DFT results

Sc2CoInC in P4/mmm, no. 123 | r2SCAN+SOC | m_L(Sc) with spins along the a direction 0.000 μB | m_L(Co) with spins along the a direction 0.063 μB | m_L(C) with spins along the a direction 0.002 μB | orbital magnetic moment of cobalt with spins along c 0.081 μB | orbital magnetic moment of carbon with spins along c -0.001 μB
CrPd9Sn2 in P4/mmm, no. 123 | DFT-r2SCAN | DOS at the Fermi level (SOC included) 0.69 per eV per atom
Na2LiScBr6 in R3, no. 146 | DFT-HSE06 | theoretical VBM–CBM gap 4.57 eV
K2CrWN4 in P1 | r2SCAN shifted to the HSE06 gap | static refractive index n(0) 2.71 | high-frequency dielectric constant ε_∞ 7.34 | 589 nm refractive index 3.53 | long-wavelength birefringence 0.026 | birefringence at 589 nm 0.353 | direct absorption onset at α = 1 μm⁻¹ 1.89 eV